compound & symmetry & functional & result \\
\hline
MnCo2Ir & P4/nmm & r²SCAN & unit-cell volume 492.8 Å³; number of atoms in the cell 40; volume per atom 12.32 Å³ \\
CaSc2Te4 & P2/m & r2SCAN+rVV10 & unit-cell volume 218.0 Å³; number of formula units Z 1; volume per atom 31.15 Å³ \\
Ra2TlN & Cmcm & r2SCAN+rVV10 & unit-cell volume 513.9 Å³; number of formula units Z 4 \\
Ag24TaP7Se32 & Cm & r2SCANh & unit-cell volume (Z = 2) 3182 Å³; volume per atom 24.86 Å³ \\